DFT results

ordered RuGa₀.₂₅Al₀.₇₅ [Pmmm, orthorhombic] was studied in r2SCAN, where its wavelength of the dip in R(λ) equals 550 nm and its R at the reflectance dip equals 22 %.

Within r2SCAN, BaPd3O4 [Pm-3n] is found to have a wavelength of the dip in R(λ) of 620 nm and a R at the reflectance dip of 31 %.

LaY3Rh4 [R-3m] was studied in r2SCAN, where its wavelength of the dip in R(λ) equals 490 nm and its R at the reflectance dip equals 38 %.

Mg8 Ni1 Rh2 [C2/m, monoclinic] was studied in r2SCAN, where its wavelength of the dip in R(λ) equals 520 nm and its R at the reflectance dip equals 55 %.

LiPuRuRh [F-43m] was studied in r2SCAN, where its wavelength of the dip in R(λ) equals 400 nm and its R at the reflectance dip equals 53 %.

Ca1 Co1 N1 P1 [P4/nmm, tetragonal] was studied in r2SCAN, where its wavelength of the dip in R(λ) equals 720 nm and its R at the reflectance dip equals 20 %.

Within r2SCAN, Zr3PtAu2Al3 [P-62m] is found to have a wavelength of the dip in R(λ) of 700 nm and a R at the reflectance dip of 49 %.

Within r2SCAN, Ag1 La1 Zn2 [F4̄3m, cubic] is found to have a wavelength of the dip in R(λ) of 410 nm and a R at the reflectance dip of 42 %.

Within r2SCAN, Zr4C2Se [R-3m] is found to have a wavelength of the dip in R(λ) of 440 nm and a R at the reflectance dip of 33 %.

As1 Ti1 Y1 [P4/nmm, tetragonal] was studied in r2SCAN, where its wavelength of the dip in R(λ) equals 430 nm and its R at the reflectance dip equals 36 %.

Within r2SCAN, BaN2F [Pmmn] is found to have a wavelength of the dip in R(λ) of 620 nm and a R at the reflectance dip of 1 %.

Within r2SCAN, Rh2 Sn2 Sr1 [I4/mmm, tetragonal] is found to have a wavelength of the dip in R(λ) of 490 nm and a R at the reflectance dip of 44 %.